Simulation summary

According to r2SCAN+rVV10, RbTaS3 in Pnma has a density of 4.91 g/cm³, an energy above competing phases of 12 meV/atom and a cohesive energy of 5.00 eV/atom. At the r²SCAN level, hcp Zn in P63/mmc, no. 194 (P = 4 GPa) shows a lowest optical phonon at the zone centre (negative if imaginary) of 80.03 cm⁻¹. At the DD-r2SCANH with spin-orbit coupling level, tetragonal AlSbO4 in I41md, no. 109 shows an excess of the least direct gap over the band gap by DD-r2SCANH of 0.00 eV. At the r²SCAN level, rhombohedral GaAl3O6 in R3, no. 146 shows a hole self-trapping energy of 0.82 eV and a depth of the self-trapped hole's level of 2.33 eV. At the PBE0@PBE level, a neutral N interstitial in β-Si3N4 (28-site supercell) (remark: doubtful) shows a calculated widest gap near the Fermi level of 2.977 eV. Experimentally, undoped Si3N4 (amorphous) has a band gap of 5.0 eV (approximate value). At the PET-MAD, harmonic (on a structure that the potential relaxed and DFT didn't) level, trigonal AuICl2 in P3121, no. 152 shows a lowest optical phonon at Γ (negative if imaginary) by a learned potential of 13 cm⁻¹, a highest phonon at Γ without the LO shift by a learned potential of 341 cm⁻¹, a lowest phonon among the waves that double the cell (negative if imaginary) by a learned potential of 1 cm⁻¹, a most imaginary phonon (negative, or 0 if there is none) by a learned potential of 0 cm⁻¹, a top of the phonon spectrum by a learned potential of 342 cm⁻¹ and a mean phonon frequency by a learned potential of 129 cm⁻¹. At the r²SCAN level, tetragonal HfZr2TiN4 in I-4m2, no. 119 shows a bulk modulus of 271 GPa. At the r²SCAN level, Ca2Mg2GeSi in P4mm shows a net moment of 0.00 μB/atom.